Computed values

[r²SCAN with HSE06 band edges] rhombohedral mercury cadmium oxide HgCdO2 (space group R-3m, no. 166), O_i defect, chemical potentials set by the host's decomposition products (remark: further charges may be stable): defect formation energy ΔH_D,q (q = 0, E_F = E_V) = 2.44 eV, defect formation energy ΔH_D,q (q = -1, E_F = E_V) = 4.10 eV, defect formation energy ΔH_D,q (q = -2, E_F = E_V) = 6.00 eV
[r²SCAN with HSE06 band edges] rhombohedral Ba7Zr(BO3)6 (space group R-3, no. 148), Si_B defect, in the growth environment that most promotes this defect (remark: further charges may be stable): defect formation energy ΔH_D,q (q = +1, E_F = E_V) = -2.63 eV
[r²SCAN with HSE06 band edges] monoclinic indium aluminum phosphide InAl2P3 (space group Cc, no. 9), Al_i defect, in the growth environment that most promotes this defect (remark: further charges may be stable): defect formation energy ΔH_D,q (q = +3, E_F = E_V) = -0.03 eV, defect formation energy ΔH_D,q (q = +2, E_F = E_V) = 1.17 eV, defect formation energy ΔH_D,q (q = +1, E_F = E_V) = 2.76 eV, defect formation energy ΔH_D,q (q = 0, E_F = E_V) = 5.03 eV
[r²SCAN with HSE06 band edges] hexagonal Bi2Si3O9 (space group P6_3/m, no. 176), Bi_i defect, in the growth environment that most promotes this defect (remark: further charges may be stable): defect formation energy ΔH_D,q (q = +3, E_F = E_V) = -4.36 eV, defect formation energy ΔH_D,q (q = +2, E_F = E_V) = -1.75 eV, defect formation energy ΔH_D,q (q = +1, E_F = E_V) = 1.43 eV, defect formation energy ΔH_D,q (q = 0, E_F = E_V) = 5.71 eV, defect formation energy ΔH_D,q (q = -1, E_F = E_V) = 8.85 eV, defect formation energy ΔH_D,q (q = -2, E_F = E_V) = 13.51 eV
[r²SCAN+rVV10 with HSE06 band edges] rhombohedral Mg2BrCl3 (space group R-3m, no. 166), v_Cl defect, in the growth environment that most promotes this defect (remark: further charges may be stable): defect formation energy ΔH_D,q (q = +1, E_F = E_V) = -2.88 eV, defect formation energy ΔH_D,q (q = 0, E_F = E_V) = 1.57 eV, defect formation energy ΔH_D,q (q = -1, E_F = E_V) = 6.60 eV, defect formation energy ΔH_D,q (q = -2, E_F = E_V) = 13.82 eV
[r²SCAN with HSE06 band edges] AgCuO2 (space group C2/m), C on O's site, in equilibrium with the phases into which the crystal would decompose: defect formation energy ΔH_D,q (q = 0, E_F = E_V) = 7.30 eV
[r²SCAN with HSE06 band edges] monoclinic indium titanium oxide In2Ti2O7 (space group C2/m, no. 12), v_In defect, in the growth environment that most promotes this defect: defect formation energy ΔH_D,q (q = +3, E_F = E_V) = 2.94 eV, defect formation energy ΔH_D,q (q = +2, E_F = E_V) = 3.03 eV, defect formation energy ΔH_D,q (q = +1, E_F = E_V) = 4.23 eV, defect formation energy ΔH_D,q (q = 0, E_F = E_V) = 5.89 eV, defect formation energy ΔH_D,q (q = -2, E_F = E_V) = 9.46 eV, defect formation energy ΔH_D,q (q = -3, E_F = E_V) = 11.33 eV
[r²SCAN with HSE06 band edges] filled skutterudite CeFe4P12, S_P defect, in the growth environment that most promotes this defect (remark: further charges may be stable): defect formation energy ΔH_D,q (q = +1, E_F = E_V) = 0.60 eV
[r²SCAN+rVV10 with HSE06 band edges] orthorhombic zinc beryllium telluride ZnBeTe2 (space group Pmn2_1, no. 31), Te_Zn defect, in the growth environment that most promotes this defect: defect formation energy ΔH_D,q (q = +2, E_F = E_V) = 1.68 eV, defect formation energy ΔH_D,q (q = +1, E_F = E_V) = 1.86 eV, defect formation energy ΔH_D,q (q = 0, E_F = E_V) = 2.40 eV, defect formation energy ΔH_D,q (q = -1, E_F = E_V) = 3.84 eV, defect formation energy ΔH_D,q (q = -2, E_F = E_V) = 5.54 eV
[r²SCAN+rVV10 with HSE06 band edges] monoclinic Mg2Cd2TeSe3 (space group C2, no. 5), F_Se defect, 4c site (0.25, 0.24, 0.26), most favorable growth conditions for this defect: defect formation energy ΔH_D,q (q = +1, E_F = E_V) = -0.09 eV, defect formation energy ΔH_D,q (q = 0, E_F = E_V) = 2.05 eV, defect formation energy ΔH_D,q (q = -1, E_F = E_V) = 3.47 eV
[r²SCAN with HSE06 band edges] β-gallia (space group C2/m, no. 12), Na_i defect, in the growth environment that most promotes this defect: defect formation energy ΔH_D,q (q = +1, E_F = E_V) = -0.52 eV, defect formation energy ΔH_D,q (q = 0, E_F = E_V) = 3.63 eV
[r²SCAN with HSE06 band edges] rhombohedral magnesium sulphide (MgS) (space group R3m, no. 160), Nd_Mg defect, 3a site at x = 0, y = 0, z = 0.22, growth conditions giving the lowest defect formation energy (remark: further charges may be stable): defect formation energy ΔH_D,q (q = +1, E_F = E_V) = -1.84 eV, defect formation energy ΔH_D,q (q = -1, E_F = E_V) = 6.83 eV
[r²SCAN+rVV10 with HSE06 band edges] hexagonal WMoSe2S2 (space group P-6m2, no. 187), v_Mo defect, in the growth environment that most promotes this defect (remark: further charges may be stable): defect formation energy ΔH_D,q (q = -1, E_F = E_V) = 4.29 eV, defect formation energy ΔH_D,q (q = -3, E_F = E_V) = 7.44 eV
[r²SCAN with HSE06 band edges] Ca4GeN4 (space group P21/c), interstitial N, in the growth that favours it most: defect formation energy ΔH_D,q (q = -3, E_F = E_V) = 9.01 eV
[r²SCAN with HSE06 band edges] monoclinic silver phosphide Ag2P3 (space group C2/m, no. 12), Si_P defect, most favourable growth environment for this defect, position 4i, (x, y, z) = (0.32, 0, 0.03): defect formation energy ΔH_D,q (q = 0, E_F = E_V) = 1.34 eV, defect formation energy ΔH_D,q (q = -1, E_F = E_V) = 1.37 eV
[r²SCAN+rVV10 with HSE06 band edges] monoclinic K2ThSeS2 (space group C2/m, no. 12), S_Se defect, in the growth environment that most promotes this defect: defect formation energy ΔH_D,q (q = 0, E_F = E_V) = -0.04 eV
[r²SCAN with HSE06 band edges] K3Ge(OH)S3·H2O (space group P-1), Sb on Ge's site, in equilibrium with the phases into which the crystal would decompose (remark: further charges may be stable): defect formation energy ΔH_D,q (q = +1, E_F = E_V) = -0.61 eV, defect formation energy ΔH_D,q (q = 0, E_F = E_V) = 1.71 eV, defect formation energy ΔH_D,q (q = -1, E_F = E_V) = 4.06 eV
[r²SCAN with HSE06 band edges] tetragonal BaZnPF (space group P4/nmm, no. 129), F_P defect, in the growth environment that most promotes this defect (remark: further charges may be stable): defect formation energy ΔH_D,q (q = 0, E_F = E_V) = 1.70 eV
[r²SCAN with HSE06 band edges] aluminum nitride (AlN), Pt_Al defect, in the growth environment that most promotes this defect: defect formation energy ΔH_D,q (q = +3, E_F = E_V) = 3.02 eV, defect formation energy ΔH_D,q (q = +2, E_F = E_V) = 3.19 eV, defect formation energy ΔH_D,q (q = +1, E_F = E_V) = 4.06 eV, defect formation energy ΔH_D,q (q = 0, E_F = E_V) = 5.89 eV, defect formation energy ΔH_D,q (q = -1, E_F = E_V) = 8.93 eV, defect formation energy ΔH_D,q (q = -2, E_F = E_V) = 12.68 eV
[r²SCAN+rVV10 with HSE06 band edges] Cd4TeSe3 (space group R3m), F on Te's site, in the growth that favours it most: defect formation energy ΔH_D,q (q = +1, E_F = E_V) = 0.01 eV, defect formation energy ΔH_D,q (q = 0, E_F = E_V) = 0.91 eV, defect formation energy ΔH_D,q (q = -1, E_F = E_V) = 1.88 eV
[r²SCAN with HSE06 band edges] delta-BiBO, v_B defect, 4a site at x = 0.0, y = 0.82, z = 0.08, growth conditions giving the lowest defect formation energy (remark: further charges may be stable): defect formation energy ΔH_D,q (q = +3, E_F = E_V) = 1.87 eV, defect formation energy ΔH_D,q (q = +2, E_F = E_V) = 2.69 eV, defect formation energy ΔH_D,q (q = +1, E_F = E_V) = 3.46 eV, defect formation energy ΔH_D,q (q = 0, E_F = E_V) = 4.80 eV, defect formation energy ΔH_D,q (q = -1, E_F = E_V) = 6.16 eV, defect formation energy ΔH_D,q (q = -2, E_F = E_V) = 7.80 eV
[r²SCAN+rVV10 with HSE06 band edges] trigonal intermetallic CaMg2Bi2 (space group P-3m1, no. 164), Ca_Mg defect, in the growth environment that most promotes this defect: defect formation energy ΔH_D,q (q = 0, E_F = E_V) = 0.43 eV
[r²SCAN with HSE06 band edges] monoclinic silver(I) fluorosulfate (AgSO3F) (space group P2_1, no. 4), F_i defect, in the growth environment that most promotes this defect (remark: further charges may be stable): defect formation energy ΔH_D,q (q = 0, E_F = E_V) = 0.47 eV, defect formation energy ΔH_D,q (q = -1, E_F = E_V) = 2.61 eV
[r²SCAN with HSE06 band edges] triclinic Cu2ZnSnSeS3 (space group P1, no. 1), v_Sn defect, in the growth environment that most promotes this defect (remark: further charges may be stable): defect formation energy ΔH_D,q (q = +2, E_F = E_V) = 2.55 eV, defect formation energy ΔH_D,q (q = +1, E_F = E_V) = 2.78 eV, defect formation energy ΔH_D,q (q = 0, E_F = E_V) = 3.43 eV, defect formation energy ΔH_D,q (q = -1, E_F = E_V) = 4.32 eV, defect formation energy ΔH_D,q (q = -2, E_F = E_V) = 4.61 eV, defect formation energy ΔH_D,q (q = -3, E_F = E_V) = 5.96 eV
[r²SCAN with HSE06 band edges] arsenopyrite-type RuSbS, Se_S defect, in the growth environment that most promotes this defect: defect formation energy ΔH_D,q (q = 0, E_F = E_V) = 0.12 eV, defect formation energy ΔH_D,q (q = -1, E_F = E_V) = 1.79 eV, defect formation energy ΔH_D,q (q = -2, E_F = E_V) = 3.29 eV
[r²SCAN with HSE06 band edges] trigonal AgAsTeO6 (space group P-31c, no. 163), Sr_Ag defect, chemical potentials set by the host's decomposition products (remark: further charges may be stable): defect formation energy ΔH_D,q (q = +1, E_F = E_V) = -0.82 eV, defect formation energy ΔH_D,q (q = 0, E_F = E_V) = 1.23 eV
[r²SCAN+rVV10 with HSE06 band edges] tetragonal CdIn2GeAs4 (space group I-42m, no. 121), O_As defect, in the growth environment that most promotes this defect: defect formation energy ΔH_D,q (q = +1, E_F = E_V) = 1.32 eV, defect formation energy ΔH_D,q (q = 0, E_F = E_V) = 1.78 eV, defect formation energy ΔH_D,q (q = -1, E_F = E_V) = 2.39 eV
[r²SCAN with HSE06 band edges] CaMg3SiN4 (space group I41/a), Li on Mg's site, site 16f at 0.02 0.09 0.06, in the growth that favours it most (remark: further charges may be stable): defect formation energy ΔH_D,q (q = 0, E_F = E_V) = 1.48 eV, defect formation energy ΔH_D,q (q = -1, E_F = E_V) = 2.30 eV
[r²SCAN with HSE06 band edges] diamond-cubic Ge (space group Fd-3m), B on Ge's site, in the growth that favours it most: defect formation energy ΔH_D,q (q = 0, E_F = E_V) = 1.06 eV, defect formation energy ΔH_D,q (q = -1, E_F = E_V) = 1.07 eV
[r²SCAN with HSE06 band edges] monoclinic SrTiSiO5 (space group C2/c, no. 15), Ti_Si defect, in the growth environment that most promotes this defect (remark: further charges may be stable): defect formation energy ΔH_D,q (q = 0, E_F = E_V) = 0.54 eV
[r²SCAN with HSE06 band edges] monoclinic Na2Ga2GeO6 (space group C2/m, no. 12), v_O defect, 8j site at (0.22, 0.16, 0.69), most favorable growth conditions for the defect (remark: further charges may be stable): defect formation energy ΔH_D,q (q = +2, E_F = E_V) = -3.57 eV, defect formation energy ΔH_D,q (q = +1, E_F = E_V) = -0.67 eV, defect formation energy ΔH_D,q (q = 0, E_F = E_V) = 2.50 eV
[r²SCAN with HSE06 band edges] InAlP2 (space group P-4m2), Al vacancy, in the growth that favours it most: defect formation energy ΔH_D,q (q = -3, E_F = E_V) = 6.84 eV